DFT results

When ClInTe [P21/c] is calculated with r2SCAN+rVV10, the avg. Bader vol. (In) is 20.3 Å³, the avg. Bader vol. (Te) is 40.9 Å³ and the avg. Bader vol. (Cl) is 31.5 Å³. When NaPF6·H2O [Pnna] is calculated with r2SCAN+SOC, the valence-band spin splitting Δ_v is 0.00 meV, the valence-band spin-splitting constant is 0.00 eV Å, the spin-orbit-induced spin splitting in the conduction band is 0.00 meV and the CB spin-splitting coefficient α is 0.00 eV Å. When In5La4Sr [P4/mmm] is calculated with r²SCAN, the K_0 is 46 GPa. When Pm3Zn2 [P4/mmm] is calculated with Meep, on r2SCAN, the wire-grid extinction ratio (ER) at λ = 248 nm is 18.1 dB and the wire-grid polarizer transmittance at 248 nm is 44 %. We ran SCAN+rVV10 on the point defect In_Mg in wolframite-type MgMoO4 (1 out of 4) and found that its net magnetic moment of the simulation cell (spin only) is 1 μ_B and its maximum spin magnetic moment on a single atom is 0.558 μ_B. We ran rVV10 on K2ThBr6 [P-31m] (-2% uniaxial strain along [11-20]) and found that its lowest optical-branch frequency at the BZ center (negative for an imaginary mode) is -25.97 cm^-1. When Fr2RbLuF6 [Fm-3m] is calculated with r²SCAN, the r²SCAN energy gap without spin-orbit interaction is 5.66 eV. We ran r²SCAN on a substitutionally disordered alloy of Al0.875Ti0.125N [P63mc] and found that its mean absolute spin magnetic moment within Ti atomic spheres is 0.55 μ_B. When Hf4Se5Te3 [Pm] is calculated with r²SCAN, the conduction-band effective mass is 0.41 m_0. We ran HSE06+SOC on hole-type charge carriers in Ag2GeO3 [P212121] and found that its Seebeck coefficient S at T = 900 K and doping concentration 1e+18 cm⁻³ is 718 μV K⁻¹, its Seebeck coefficient S at T = 900 K and doping concentration 1e+19 cm⁻³ is 549 μV K⁻¹, its Seebeck coefficient S at T = 900 K and doping concentration 1e+20 cm⁻³ is 352 μV K⁻¹ and its Seebeck coefficient S at T = 900 K and doping concentration 1e+21 cm⁻³ is 168 μV K⁻¹. When CuBSe2 [Pna21] is calculated with r²SCAN, the electronic dielectric constant is 8.64, the lattice contribution to the permittivity ε_latt is 0.93, the refractive index (RI) is 2.94, the double refraction is 0.102, the normal-incidence reflectance below the band gap is 0.242 and the optical polarizability is 11.6 Å³ per formula unit. When the (11-24) facet of BaH9Re [P63/mmc] (top layer half a plane of H, then H, half a plane of H, half a plane of H and BaReH) is calculated with r²SCAN, the mean in-plane tensile surface stress is 0.4 N/m.